First-principles data

Q: What does DFT (r2SCAN) give for Cu2YLiP2 [P-3m1]?
A: The relative increase in electrical resistivity with temperature at 300 K is 0.37 % per K, the resistivity ρ at T = 77 K is 6.0 uOhm cm, the 8 nm wire resistivity at 300 K along the best of three axes is 160 uOhm cm, the current-weighted carrier mean free path ℓ (300 K) is 25 nm, the transport relaxation time τ_tr (Drude model, 300 K) is 37 fs and the electron thermal conductivity k_e at 300 K (WF law) is 18 W/(m·K).

Task: estimate the r²SCAN+rVV10 result for AlRb2CsSb2 [Ibam].
Answer: EFG tensor eigenvalue V_zz for Cs -15.9 ×10²¹ V/m², Cs quadrupolar asymmetry parameter η_Q 0.11, magnitude of C_Q(Cs) 1.32 MHz, highest Cs NQR frequency 0.282 MHz, EFG tensor eigenvalue V_zz for Rb -5.91 ×10²¹ V/m² and Rb quadrupolar asymmetry parameter η_Q 0.65

Task: estimate the r²SCAN+rVV10 result for BiNaRb2 [P63/mmc].
Answer: mean atomic volume 42.5 A^3/atom

Q: What does r²SCAN with spin–orbit coupling give for SrP3 [C2/m] (remark: The undoped crystal's own electrons and holes change the coefficient by 10 μV/K or more up to 10¹⁹ per cm³ at 300 K, up to 10²⁰ at 600 K and up to 10²⁰ at 900 K, and the second set's often at heavier doping and lower temperature too. Those values hang on the gap, and on giving electrons and holes the same relaxation time. r2SCAN can close a real gap. HSE06 gives these bands a gap of 0.31 eV)?
A: The undoped Seebeck coefficient α at 300 K (scattering rate ∝ DOS) is -46 μV/K, the undoped Seebeck coefficient α at 600 K (scattering rate ∝ DOS) is -44 μV/K and the undoped Seebeck coefficient α at 900 K (scattering rate ∝ DOS) is -36 μV/K.

Task: estimate the r²SCAN+rVV10 result for PuPaKS4 [Imma].
Answer: average Bader volume of K 22.3 Å³, average Bader volume of Pa 21.0 Å³, average Bader volume of Pu 21.6 Å³ and average Bader volume of S 35.6 Å³

Q: What does r²SCAN+rVV10 give for La2NI3 [C2/m]?
A: The E above hull is 55 meV atom⁻¹, the cohesive energy E_c is 4.74 eV atom⁻¹, the crystallographic density D_x is 5.51 g/cm^3 and the energy of formation including the spin-orbit interaction is -1.793 eV atom⁻¹.

Q: What does HSE06 with spin–orbit coupling give for p-type transport in ThNaKF6 [P-3] (remark: The holes are so heavy that they may hop rather than move in bands, which the calculation assumes)?
A: The max. power factor/τ (T = 300 K) is 5.3 ×10¹⁰ W/(m K² s), the max. power factor/τ (T = 600 K) is 5.1 ×10¹⁰ W/(m K² s) and the max. power factor/τ (T = 900 K) is 4.7 ×10¹⁰ W/(m K² s).

Q: What does PET-MAD-S 1.6+D3(BJ) (machine-learned potential) give for PtCa2Se [P4/mmm]?
A: The lowest zone-center optical phonon frequency (negative if imaginary) is 39.87 cm-1.

Q: What does DFT (r2SCAN) give for VWP4 [Cm]?
A: The vanadium site moment is 0.44 Bohr magnetons and the tungsten site moment is 0.11 Bohr magnetons.

Task: estimate the DFT (r2SCAN) result for BiCa2F [P4/nmm].
Answer: second-order elastic constant C11 81.9 GPa, second-order elastic constant C12 35.0 GPa, second-order elastic constant C13 19.4 GPa, second-order elastic constant C33 119 GPa, second-order elastic constant C44 17.7 GPa and second-order elastic constant C66 44.5 GPa

Task: estimate the DFT (r2SCAN) result for Ba2LiB5O10 [P21/m].
Answer: second-order elastic constant C11 193 GPa, second-order elastic constant C12 50.6 GPa, second-order elastic constant C13 38.4 GPa, second-order elastic constant C22 93.4 GPa, second-order elastic constant C23 59.1 GPa and second-order elastic constant C33 131 GPa

Task: estimate the PBEsol, with HSE06's band energies result for Be3MgSe4 [P-4m2] (carriers: holes).
Answer: hole mobility along the highest-mobility axis (full matrix elements) 75 cm² V⁻¹ s⁻¹, μ_p in the basal plane of a uniaxial (tetragonal, trigonal or hexagonal) crystal 75 cm² V⁻¹ s⁻¹, hole mobility parallel to the c axis of a uniaxial crystal 50 cm² V⁻¹ s⁻¹, hole mobility weighted by the density-of-states effective mass to the power 3/2 46 cm² V⁻¹ s⁻¹, hole transport lifetime τ_tr 36 fs and magnitude of the Seebeck coefficient at a hole concentration of 10¹⁸ cm⁻³ in that model 430 μV/K

Q: What does r²SCAN with HSE06 band edges give for a N antisite on the Zn site in ZnSr2N2 [I4/mmm] (in the growth environment that most promotes this defect) (remark: further charges may be stable)?
A: The defect formation energy at the valence band maximum (q = +2) is 0.40 eV and the defect formation energy at the valence band maximum (q = +1) is 0.85 eV.

Task: estimate the r²SCAN+U result for PtCoF6 [R-3] (T/K = 600).
Answer: single-grain lattice thermal conductivity κ_l (a axis, 100 nm grain) 3.2 W/(m·K), κ_L ∥ b (within one 100 nm grain) 3.2 W/(m·K) and c-axis κ_ph within one 100 nm crystallite 4.3 W/(m·K)

Q: What does DFT (r2SCAN) give for Co15Ti2Y2 [R-3m]?
A: The magnetic moment is 1.12 μB per atom.

Task: estimate the DFT (r2SCAN) result for Pt2MnW [P4/mmm].
Answer: Mn-projected spin moment magnitude from a calculation with spin-orbit coupling 4.01 Bohr magnetons